Sc3Zr2Si3 (space group P63/mcm) was studied in r2SCAN, where its number of electrons per f.u. not assigned to any atom equals 0.29.

CoBe12 (space group I4/mmm) was studied in r2SCAN, where its number of electrons per f.u. not assigned to any atom equals 13.98.

Ba5SbP2 (space group I4/mcm, tetragonal) was studied in r2SCAN+rVV10, where its number of electrons per f.u. not assigned to any atom equals 0.16.

Y3IrO (space group Cmcm, orthorhombic) was studied in r2SCAN, where its number of electrons per f.u. not assigned to any atom equals 0.09.

Ca2Co (space group C2/m, monoclinic) was studied in r2SCAN+rVV10, where its number of electrons per f.u. not assigned to any atom equals 0.04.

Within r2SCAN, CaLa7Y4 (space group P-1, triclinic) is found to have a number of electrons per f.u. not assigned to any atom of 0.04.

Within r2SCAN, Ba6Rh2Ag (space group P-31m, trigonal) is found to have a number of electrons per f.u. not assigned to any atom of 0.06.

ω-titanium was studied in r2SCAN, where its number of electrons per f.u. not assigned to any atom equals 0.07.